Calculated properties

C6ON4 (space group P21/c) by r2SCAN+rVV10 shifted to the HSE06 gap → principal refractive index at 589 nm (axis inclined 54° to c) 1.67, refractive index at 589 nm in a direction 32° from the a axis 1.71, nb(589 nm) 1.80
Na3MoN3 (space group Cc) by r2SCAN shifted to the HSE06 gap → principal refractive index at 589 nm (axis inclined 3° to c) 2.40, nb(589 nm) 2.41, 589 nm index of refraction with vibration direction approximately normal to (100) 2.47
CsCdAsCl6 (space group P312) by r2SCAN+rVV10 shifted to the HSE06 gap → no(589 nm) 1.92, refractive index for 589 nm light polarised parallel to the c-axis 1.90
Ag6CuF8 (space group C2/m) by r2SCAN shifted to the HSE06 gap → nb(589 nm) 1.87, refractive index at 589 nm in a direction 13° from the a axis 1.89, principal refractive index at 589 nm (axis inclined 16° to c) 1.91
Mg2PuN3 (space group Pnma) by r2SCAN shifted to the HSE06 gap → refractive index at 589 nm for light polarized along a 2.93, nb(589 nm) 2.94, refractive index for 589 nm light polarised parallel to the c-axis 2.94
BaAsSe2F (space group P-1) by r2SCAN+rVV10 shifted to the HSE06 gap → principal refractive index at 589 nm (48° from b) 2.47, principal refractive index at 589 nm (42° from b) 2.51, refractive index at 589 nm in a direction 20° from the a axis 2.91
KPrSeS (space group R3m) by r2SCAN+rVV10 shifted to the HSE06 gap → no(589 nm) 2.43, refractive index for 589 nm light polarised parallel to the c-axis 2.26
TlSbO3 (space group P-31c) by r2SCAN+rVV10 shifted to the HSE06 gap → no(589 nm) 2.17, refractive index for 589 nm light polarised parallel to the c-axis 2.13